Simulation summary

Compound	Space group	System	Theory	Remark	Result
Y2CoGe3	Cm	-	PBEsol+DMFT	-	electronic heat capacity coefficient γ 8.496 mJ/(mol K²)
BaNiAuGa2	P4/nmm	-	r2SCAN	-	energy above hull 124 meV/atom; cohesive energy 3.64 eV/atom; states at Fermi level 0.52 per eV per atom; unenhanced Sommerfeld coefficient 6.15 mJ/(mol K²); density 8.36 g/cm³; formation energy with spin-orbit coupling -0.489 eV/atom
Sr2CoGe	R3m	-	PBEsol+DMFT	-	electronic heat capacity coefficient γ 14.100 mJ/(mol K²)
Ge0.37Se0.13S0.5 glass	-	-	r2SCAN+rVV10	a learned potential made the glass	vibrational entropy at 300 K 3.93 k_B per atom; zero-point energy 38.5 meV/atom
NiCu14Au	Amm2	-	r2SCAN	-	energy above hull 27 meV/atom; cohesive energy 3.90 eV/atom; states at Fermi level 0.33 per eV per atom; unenhanced Sommerfeld coefficient 12.5 mJ/(mol K²); density 10.07 g/cm³; formation energy with spin-orbit coupling 0.012 eV/atom
CaNbF6	C2/m	-	r2SCAN	-	vibrational entropy (50 K) 33.6 J/(mol K); vibrational entropy (100 K) 86.4 J/(mol K); vibrational entropy (200 K) 176.0 J/(mol K); vibrational entropy (298 K) 240.8 J/(mol K); vibrational entropy (600 K) 369.6 J/(mol K); vibrational entropy (1000 K) 468.8 J/(mol K)
ScMnRh2	P4/mmm	-	r2SCAN	-	energy above hull 43 meV/atom; cohesive energy 5.29 eV/atom; states at Fermi level 0.36 per eV per atom; unenhanced Sommerfeld coefficient 3.36 mJ/(mol K²); density 8.30 g/cm³
Sr2CuZn4Si3	P-4m2	-	r2SCAN	-	energy above hull 69 meV/atom; cohesive energy 3.05 eV/atom; states at Fermi level 0.28 per eV per atom; unenhanced Sommerfeld coefficient 6.5 mJ/(mol K²); density 5.19 g/cm³
BaMgAlGe2	I-4m2	-	r2SCAN	-	energy above hull 37 meV/atom; cohesive energy 3.51 eV/atom; states at Fermi level 0.38 per eV per atom; unenhanced Sommerfeld coefficient 4.45 mJ/(mol K²); density 4.62 g/cm³
Fe8Ge2B3	Pmmn	-	r2SCAN	-	energy above hull 35 meV/atom; cohesive energy 5.04 eV/atom; states at Fermi level 0.46 per eV per atom; unenhanced Sommerfeld coefficient 14.0 mJ/(mol K²); density 7.68 g/cm³
BaSr3Au2	C2/m	-	r2SCAN	-	energy above hull 52 meV/atom; cohesive energy 2.91 eV/atom; states at Fermi level 0.61 per eV per atom; unenhanced Sommerfeld coefficient 8.70 mJ/(mol K²); density 5.53 g/cm³; formation energy with spin-orbit coupling -0.532 eV/atom
TiIrSi	Pnma	-	r2SCAN+DMFT at 600 K with a fixed double counting	-	magnetic ions' share of the states at the poorer edge of the gap by DMFT, taken as 0 if there is no gap or a wide band sets it 0.00 %; electronic heat capacity coefficient by DMFT 6.12 mJ/(mol K²)
Mg2Si5N8	Cc	-	r2SCAN	-	vibrational entropy (50 K) 4 J/(mol K); vibrational entropy (100 K) 26 J/(mol K); vibrational entropy (200 K) 93 J/(mol K); vibrational entropy (298 K) 165 J/(mol K); vibrational entropy (600 K) 354 J/(mol K); vibrational entropy (1000 K) 525 J/(mol K)
BiGaSbO6	P-31c	-	r2SCAN	-	energy above hull 72 meV/atom; cohesive energy 4.27 eV/atom; states at Fermi level 0.23 per eV per atom; unenhanced Sommerfeld coefficient 4.86 mJ/(mol K²); density 7.46 g/cm³; formation energy with spin-orbit coupling -1.456 eV/atom
Y10NiSi5	Fmm2	-	r2SCAN	-	energy above hull 45 meV/atom; cohesive energy 4.98 eV/atom; states at Fermi level 0.65 per eV per atom; unenhanced Sommerfeld coefficient 24.6 mJ/(mol K²); density 4.69 g/cm³
Rb4Ca3H10	I4/mmm	-	r2SCAN	-	vibrational entropy (50 K) 61 J/(mol K); vibrational entropy (100 K) 148 J/(mol K); vibrational entropy (200 K) 280 J/(mol K); vibrational entropy (298 K) 384 J/(mol K); vibrational entropy (600 K) 615 J/(mol K); vibrational entropy (1000 K) 813 J/(mol K)
Si-C-H-B glass (23 at.% C, 18 at.% H and 7 at.% B, balance Si, mass density 1.902 g cm⁻³)	-	-	r2SCAN+rVV10	a learned potential made the glass	vibrational entropy at 300 K 1.66 k_B per atom; zero-point energy 111 meV/atom
AlCrO3	R-3	-	a learned potential, harmonic, at constant volume, without any electrons' part, on a structure that the potential relaxed and DFT didn't	-	harmonic heat capacity at 298 K by a learned potential 82.5 J/(mol K)
PdPt7	Fm-3m	-	r2SCAN	-	energy above hull 0.0 meV/atom; cohesive energy 5.50 eV/atom; unenhanced Sommerfeld coefficient 35.68 mJ/(mol K²); density 20.08 g/cm³; formation energy with spin-orbit coupling -0.024 eV/atom
(11-20) Ru2CoNi surface	P-6m2	thickness t = 6.5 Å	PBEsol+DMFT	-	electronic heat capacity coefficient γ 38.256 mJ/(mol K²)
ScZr2	Cmcm	-	r2SCAN	-	energy above hull 8 meV/atom; cohesive energy 5.14 eV/atom; states at Fermi level 0.82 per eV per atom; unenhanced Sommerfeld coefficient 5.82 mJ/(mol K²); density 5.31 g/cm³
HfRh2IrB	P4/mmm	-	r2SCAN	-	energy above hull 84 meV/atom; cohesive energy 6.89 eV/atom; states at Fermi level 0.04 per eV per atom; unenhanced Sommerfeld coefficient 0.45 mJ/(mol K²); density 14.05 g/cm³; formation energy with spin-orbit coupling -0.768 eV/atom
YCu2Ge2	I4/mmm	-	r2SCAN	-	specific heat at 300 K 0.338 J/(g K); electrons part of heat capacity 1.0 J/(mol K)
Ba3In2Ge4	C2/m	-	r2SCAN	-	energy above hull 52 meV/atom; cohesive energy 3.52 eV/atom; states at Fermi level 0.44 per eV per atom; unenhanced Sommerfeld coefficient 9.27 mJ/(mol K²); density 5.65 g/cm³